At the r²SCAN+rVV10 level, K2Pu2I2Cl5 [I4/mmm] shows a convex hull distance ΔE_hull of 103 meV/atom, a cohesive energy of 3.81 eV per atom, a DOS(E_F) of 0.56 per eV per atom, a γ_band of 14.6 mJ/(mol K²), a calculated density of 3.81 g/cm3 and a formation energy per atom including spin-orbit coupling of -2.058 eV per atom.

According to r2SCAN meta-GGA, AgAu6In2 [P42/mnm] has a convex hull distance ΔE_hull of 20 meV/atom, a cohesive energy of 3.26 eV per atom, a DOS(E_F) of 0.24 per eV per atom, a γ_band of 5.13 mJ/(mol K²), a calculated density of 15.38 g/cm3 and a formation energy per atom including spin-orbit coupling of -0.131 eV per atom.

Experimentally, UFe4Al8 (I4/mmm) has a density of 5.83 g/cm³ (ThMn12 type). At the r2SCAN meta-GGA level, tetragonal UFe4Al8 [I4/mmm, tetragonal] shows a convex hull distance ΔE_hull of 0.0 meV/atom, a cohesive energy of 4.38 eV per atom, a DOS(E_F) of 0.53 per eV per atom, a γ_band of 16.2 mJ/(mol K²), a calculated density of 5.88 g/cm3 and a formation energy per atom including spin-orbit coupling of -0.313 eV per atom.

At the r2SCAN meta-GGA level, orthorhombic La4RhSi3 [Pmm2, orthorhombic] shows a convex hull distance ΔE_hull of 69 meV/atom, a cohesive energy of 5.18 eV per atom, a DOS(E_F) of 0.75 per eV per atom, a γ_band of 14.08 mJ/(mol K²) and a calculated density of 6.04 g/cm3.

According to r²SCAN+rVV10, tetragonal Pu2NiSb4 [P-4m2, tetragonal] has a convex hull distance ΔE_hull of 0.0 meV/atom, a cohesive energy of 4.08 eV per atom, a DOS(E_F) of 0.52 per eV per atom, a γ_band of 8.54 mJ/(mol K²), a calculated density of 9.93 g/cm3 and a formation energy per atom including spin-orbit coupling of -0.713 eV per atom.

According to r2SCAN meta-GGA, orthorhombic Mg3In2Sn [Cmmm, orthorhombic] has a convex hull distance ΔE_hull of 96 meV/atom, a cohesive energy of 2.29 eV per atom, a DOS(E_F) of 0.36 per eV per atom, a γ_band of 5.10 mJ/(mol K²), a calculated density of 5.00 g/cm3 and a formation energy per atom including spin-orbit coupling of -0.088 eV per atom.

At the r²SCAN+rVV10 level, tetragonal Ba2Au3InBi4 [P-4m2, tetragonal] shows a convex hull distance ΔE_hull of 83 meV/atom, a cohesive energy of 3.39 eV per atom, a DOS(E_F) of 0.29 per eV per atom, a γ_band of 7.0 mJ/(mol K²), a calculated density of 10.13 g/cm3 and a formation energy per atom including spin-orbit coupling of -0.496 eV per atom.

According to r²SCAN+rVV10, orthorhombic La2Te [Cmcm, orthorhombic] has a convex hull distance ΔE_hull of 34 meV/atom, a cohesive energy of 4.86 eV per atom, a DOS(E_F) of 0.87 per eV per atom, a γ_band of 6.18 mJ/(mol K²), a calculated density of 6.77 g/cm3 and a formation energy per atom including spin-orbit coupling of -1.198 eV per atom.

According to r2SCAN meta-GGA, hexagonal CrMnGaC [P-6m2, hexagonal] has a convex hull distance ΔE_hull of 7 meV/atom, a cohesive energy of 4.42 eV per atom, a DOS(E_F) of 0.43 per eV per atom, a γ_band of 4.08 mJ/(mol K²) and a calculated density of 6.70 g/cm3.

According to r2SCAN meta-GGA, tetragonal Sr4YIn5 [P4/mmm, tetragonal] has a convex hull distance ΔE_hull of 24 meV/atom, a cohesive energy of 2.88 eV per atom, a DOS(E_F) of 0.49 per eV per atom, a γ_band of 11.7 mJ/(mol K²) and a calculated density of 5.28 g/cm3.

At the r2SCAN meta-GGA level, monoclinic La3GaAl3 [C2/m, monoclinic] shows a convex hull distance ΔE_hull of 60 meV/atom, a cohesive energy of 4.13 eV per atom, a DOS(E_F) of 0.51 per eV per atom, a γ_band of 8.40 mJ/(mol K²) and a calculated density of 5.02 g/cm3.

According to r2SCAN meta-GGA, triclinic Ti4TaNb2 [P-1, triclinic] has a convex hull distance ΔE_hull of 57 meV/atom, a cohesive energy of 5.60 eV per atom, a DOS(E_F) of 1.42 per eV per atom, a γ_band of 23.38 mJ/(mol K²), a calculated density of 7.54 g/cm3 and a formation energy per atom including spin-orbit coupling of 0.053 eV per atom.